First-principles data

compound; symmetry; case; theory; result
gold(I) sulfide; No. 224; +2% biaxial strain in the (001) plane; PBEsol+D3; "strain energy per atom 0.289 meV atom⁻¹; mean in-plane stress σ∥ (positive = tensile) 0.088 GPa"
IrO2; P42/mnm; +2.4% biaxial strain in the (001) plane, other dimensions held; SevenNet-l3i5 (machine-learned potential); "strain energy per atom 19.82 meV atom⁻¹; mean in-plane stress σ∥ (positive = tensile) 11.35 GPa"
Pb2HfTiO6; No. 87; -0.75% biaxial strain in the (001) plane; DFT-PBE; "strain energy per atom 1.388 meV atom⁻¹; mean in-plane stress σ∥ (positive = tensile) -2.060 GPa"
YGaN2; No. 115; +1.5% biaxial strain in the (110) plane, other dimensions held; PET-MAD-S 1.6 (machine-learned potential); "strain energy per atom 6.051 meV atom⁻¹; mean in-plane stress σ∥ (positive = tensile) 4.241 GPa"
ZnHgSSe; No. 160; +1% biaxial strain in the (0001) plane; DFT-PBEsol; "strain energy per atom 1.298 meV atom⁻¹; mean in-plane stress σ∥ (positive = tensile) 1.043 GPa"
MgCdHgSe3; No. 156; -0.8% biaxial strain in the (11-20) plane; DFT-PBEsol; "strain energy per atom 0.858 meV atom⁻¹; mean in-plane stress σ∥ (positive = tensile) -0.568 GPa"
tetragonal cesium superoxide; No. 139; +3% biaxial strain in the (110) plane, other dimensions held; CHGNet 0.3.0 (machine-learned potential); "strain energy per atom 5.053 meV atom⁻¹; mean in-plane stress σ∥ (positive = tensile) 0.914 GPa"
LaIrSi3; No. 107; -2% biaxial strain in the (001) plane; PET-OMat-S (machine-learned potential); "strain energy per atom 9.845 meV atom⁻¹; mean in-plane stress σ∥ (positive = tensile) -4.511 GPa"
dolomite CaMgC2O6; -; -1% biaxial strain in the (0001) plane; PET-OMat-S (machine-learned potential); "strain energy per atom 1.411 meV atom⁻¹; mean in-plane stress σ∥ (positive = tensile) -2.025 GPa"
CuAu-I GaAlAs2; -; +1.2% biaxial strain in the (110) plane; rev-vdW-DF2; "strain energy per atom 2.080 meV atom⁻¹; mean in-plane stress σ∥ (positive = tensile) 1.223 GPa"
AlSb; F-43m; +3% uniaxial strain along [110]; PBE+D3; "strain energy per atom 6.182 meV atom⁻¹; uniaxial stress (+ tensile, − compressive) 2.213 GPa"
lithium arsenide; No. 194; +3% uniaxial strain along [0001], other dimensions held; RPBE; "strain energy per atom 3.684 meV atom⁻¹; uniaxial stress (+ tensile, − compressive) 2.175 GPa"